DFT results

| Crystal | Space group | Case | Functional | Result |
|---|---|---|---|---|
| TaTi₂Sn₂Se₁₀ | C2/m | two-dimensional structure, 2-layer | r2SCAN+D3(BJ)-ATM | cleavage energy 0.29 J m-2 |
| YV₆W | P4/nmm | - | r2SCAN meta-GGA | formation enthalpy 0.12 eV atom⁻¹ |